GaAl2As3 (I-4m2)
functional: vdW-DF2
cell volume V (Z = 2): 302.3 Å³
volume per atom: 25.19 Å³

ZrTiGe$_2$Si$_2$ (C2, monoclinic)
functional: PET-MAD-S 1.6 (machine-learned potential)
cell volume V: 195.1 Å³
number of atoms in the cell: 12

Y2CuO4 (Cmce)
functional: r2SCAN+U
cell volume V: 351.4 Å³
number of formula units Z: 4

HfSn2N4 (Pm)
functional: PET-MAD-S 1.6 (machine-learned potential)
cell volume V (14 atoms): 228.2 Å³

Ba$_2$AgIO$_6$ (Fm$\bar{3}$m, cubic)
functional: r2SCAN+rVV10
cell volume V (40 atoms): 597.2 Å³

VRuPt$_2$ (P4/mmm, tetragonal)
functional: DFT (r2SCAN)
remark: doubtful
cell volume V (Z = 1): 56.91 Å³

PtAu$_3$ (P4/mmm, tetragonal)
functional: PET-OMAD-S (machine-learned potential)
cell volume V (Z = 1): 65.54 Å³

Mg$_2$Zn$_4$SeS$_4$Te (P3, trigonal)
functional: PET-MAD-S 1.6 (machine-learned potential)
cell volume V (Z = 1): 270.3 Å³

ErPdSb (F-43m)
functional: DFT (r2SCAN)
cell volume V: 276.8 Å³
number of atoms in the cell: 12

Ta2IrAl3 (P63/mmc)
functional: DFT (r2SCAN)
cell volume V: 183.0 Å³
number of formula units Z: 2

Li$_5$Pd (P$\bar{6}$2m, hexagonal)
functional: DFT (LDA)
cell volume V (Z = 1): 89.56 Å³

La$_2$Y$_2$O (P4/mmm, tetragonal)
functional: r2SCAN+rVV10
cell volume V: 132.5 Å³
number of atoms in the cell: 5